Calculated properties

[DFT (PBE)] rock-salt gallium(III) arsenide: volume of the conventional unit cell (Z = 4) = 157.0 Å³
[DFT (PBEsol)] CdCuGeSiO6 [R3]: cell volume V (hexagonal axes) = 304.0 Å³, number of formula units Z = 3
[DFT (r2SCAN)] GaAl₂ [Fddd]: volume of the unit cell = 396.7 Å³, number of formula units Z = 8, volume per atom = 16.53 Å³
[PET-OMAD-S (machine-learned potential)] MgTaPd₆ [P4/mmm]: cell volume (Z = 1) = 119.3 Å³, volume per atom = 14.91 Å³
[DFT (PBEsol)] BaSrHf2O6 [Amm2]: unit cell volume = 282.1 Å³, number of atoms in the cell = 20
[r²SCAN+rVV10] Ni₃TiTe₅ [P2₁/m]: cell volume V = 419.8 Å³, number of atoms in the cell = 18
[r²SCAN+rVV10] RbMn₂AlO₆ [Cm]: unit-cell volume = 278.0 Å³, number of atoms in the cell = 20
[revPBE] Hg2PBr [R3m]: volume of the conventional unit cell (hexagonal axes, 12 atoms) = 402.0 Å³, volume per atom = 33.50 Å³
[MACE-MPA-0 (machine-learned potential)] YInS₂ [P6₃/mmc]: cell volume (Z = 2) = 209.5 Å³
[DFT (r2SCAN)] PrMg₄Ga₂ [Cmmm]: volume of the conventional unit cell = 313.0 Å³, number of formula units Z = 2
[MS0] Heusler NbRu₂Al: unit-cell volume = 231.8 Å³, number of atoms in the cell = 16
[DFT (r2SCAN)] BaLaPd₂ [P2₁/m]: unit cell volume (Z = 4) = 449.1 Å³
[rev-vdW-DF2] HfZr₂VSe₈ [P3m1]: unit-cell volume = 284.1 Å³, number of atoms in the cell = 12
[DFT (r2SCAN)] Ba₈SrTe₃O₁₈ [P2₁/c]: unit-cell volume = 980.4 Å³, number of atoms in the cell = 60, volume per atom = 16.34 Å³
[DFT (r2SCAN)] Hf₃InN₄ [Pm3̄m]: unit cell volume (Z = 1) = 96.04 Å³
[DFT (PBE)] Ta₆Cu₄Al₃ [C2/m]: unit cell volume = 396.5 Å³, number of atoms in the cell = 26